{"formula": "SnHfCd2Cu4S8", "sg": "Amm2, no. 38", "case": "under uniaxial strain of +1.6% in the [100] direction, other dimensions fixed", "xc": "HSE06", "theoretical band gap [eV]": 1.63}
{"formula": "Sr4AsNTe", "sg": "Cmcm, no. 63", "xc": "r2SCAN+rVV10", "B/G": 1.55, "longitudinal sound velocity vL [km/s]": 4.35, "transverse sound velocity [km/s]": 2.56, "mean sound velocity vm [km/s]": 2.84, "Debye temperature θD [K]": 274, "minimum lattice thermal conductivity [W m-1 K-1]": 0.55}
{"formula": "C19H14N4OS", "sg": "P-1", "xc": "r2SCAN+rVV10", "hole effective mass along a direction 14° from [110] [m₀]": 5.4, "hole effective mass along a direction 16° from [1−10] [m₀]": 23}
{"formula": "Ni2LuSiH", "sg": "Cmcm, no. 63", "xc": "r2SCAN", "3p orbital population per Si atom (occupied states)": 3.2, "occupied Si 3p band center relative to the Fermi level [eV]": -3.98, "1s orbital population per H atom (occupied states)": 1.2, "occupied H 1s band center relative to the Fermi level [eV]": -6.81}
{"formula": "MgCaBaP2", "sg": "Cmc2_1, no. 36", "case": "negative charge carriers (e⁻)", "xc": "HSE06+SOC", "thermoelectric power (TEP) at 900 K with doping of 1e+18 per cubic centimetre [μV K⁻¹]": -556, "thermoelectric power (TEP) at 900 K with doping of 1e+19 per cubic centimetre [μV K⁻¹]": -360, "thermoelectric power (TEP) at 900 K with doping of 1e+20 per cubic centimetre [μV K⁻¹]": -184, "thermoelectric power (TEP) at 900 K with doping of 1e+21 per cubic centimetre [μV K⁻¹]": -87}
{"formula": "fcc Ag (111)/cubic CaO (100) junction", "xc": "r2SCAN+rVV10", "remark": "this method failed a lab check: work of separation", "work of separation [J/m²]": 0.737}
{"formula": "AgAl3As2Te2", "sg": "P-4m2", "xc": "a fit to the RPA's screening (on r2SCAN's bands)", "screening parameter [Å⁻¹]": 1.17}
{"formula": "K8I3Br4Cl", "sg": "R-3m, no. 166", "xc": "r2SCAN+rVV10", "3p orbital population per Cl atom (occupied states)": 5.8, "occupied Cl 3p band center relative to the valence band maximum [eV]": -1.20}